DFT results

NiPt<sub>4</sub>Zn<sub>5</sub> in P4/mmm was studied in r2SCAN, where its resistivity times mean free path along worst axis equals 12.2 ×10⁻¹⁶ Ω m². Within HSE06, Mg3MnSe4 in P-43m is found to have a calculated band gap of 3.30 eV. ZrTi<sub>2</sub>CuN in P4/mmm was studied in r2SCAN, where its absorption of a small sphere in water (400 to 700 nm) equals 15 μm²/μm³ and its absorption of a small sphere in water (700 to 1350 nm) equals 4.9 μm²/μm³. Within r2SCAN with spin–orbit coupling, Ca2MgBiSb in Cmc21 (remark: The undoped crystal's own electrons and holes change the coefficient by 10 μV/K or more up to 10¹⁹ per cm³ at 600 K and up to 10¹⁹ at 900 K, and the second set's often at heavier doping and lower temperature too. Those values hang on the gap, and on giving electrons and holes the same relaxation time. r2SCAN usually makes a gap too narrow. HSE06 gives these bands a gap of 0.35 eV) is found to have a undoped conductivity over relaxation time (c, 300 K) of 0.010 ×10¹⁸ per Ω m s, a undoped conductivity over relaxation time (c, 600 K) of 0.27 ×10¹⁸ per Ω m s and a undoped conductivity over relaxation time (c, 900 K) of 0.93 ×10¹⁸ per Ω m s. Eu<sub>2</sub>PBr in R-3m was studied in r2SCAN+rVV10, where its electrons per atom (filled shells, Br 4p) equals 5.2 and its band centre from the Fermi level (filled shells, Br 4p) equals -6.00 eV. Within r2SCAN, Sc<sub>4</sub>CNSe<sub>2</sub> in P2/m is found to have an elastic constant (C11) of 247 GPa, an elastic constant (C12) of 71.5 GPa, an elastic constant (C13) of 66.9 GPa, an elastic constant (C22) of 248 GPa, an elastic constant (C23) of 67.8 GPa and an elastic constant (C33) of 248 GPa. Yb3YS6 in P21/m was studied in r2SCAN, where its states at Fermi level with spin-orbit coupling equals 0.61 per eV per atom. Within r2SCAN, Sr<sub>3</sub>PtSn<sub>3</sub> in C2/m is found to have a mean Bader charge (Sr) of 1.35 e, a mean Bader charge (Pt) of -1.50 e and a mean Bader charge (Sn) of -0.85 e. trirutile-type MgTa<sub>2</sub>O<sub>6</sub> was studied in r2SCAN, where its electron effective mass equals 1.80 electron masses. AlPoBr in P2<sub>1</sub>/c (evaluated at temperature T = 600 K) was studied in r2SCAN+rVV10, where its lattice thermal conductivity equals 0.51 W/(m K), its isotopically pure lattice thermal conductivity equals 0.51 W/(m K), its lattice thermal conductivity in 100 nm grains equals 0.46 W/(m K), its lattice thermal diffusivity equals 0.42 mm²/s, its isochoric heat capacity equals 1.21 MJ/(m³ K) and its heat capacity weighted anharmonic linewidth percent of frequency equals 5.1. Sc<sub>7</sub>Pd<sub>2</sub>TeSe in Imm2 was studied in r2SCAN, where its mean Bader basin volume (Sc) equals 14.1 Å³, its mean Bader basin volume (Pd) equals 36.2 Å³, its mean Bader basin volume (Te) equals 36.8 Å³ and its mean Bader basin volume (Se) equals 29.7 Å³. Within r2SCAN with HSE06 band edges, Ti2Ni2AlBi in I-42d is found to have a p type limit above valence band of 0.50 eV and a n type limit below conduction band of -0.38 eV. Pu<sub>3</sub>I<sub>7</sub>Cl in P3m1 was studied in r2SCAN+rVV10, where its formation energy equals -1.54 eV per atom. Within r2SCAN, a film with its surfaces parallel to the (001) planes of AuBiO<sub>2</sub> (~12 Å thick, indexed on the ordered crystal's axes) is found to have an ionization energy of 4.89 eV. Zr<sub>2</sub>Ta<sub>3</sub>W in R-3m was studied in r2SCAN, where its absorption of a small sphere in water (400 to 700 nm) equals 10 μm²/μm³ and its absorption of a small sphere in water (700 to 1350 nm) equals 4.8 μm²/μm³. Within r2SCAN, Lu<sub>8</sub>Al<sub>4</sub>C<sub>9</sub> in P2/m is found to have a formation energy of -0.49 eV per atom.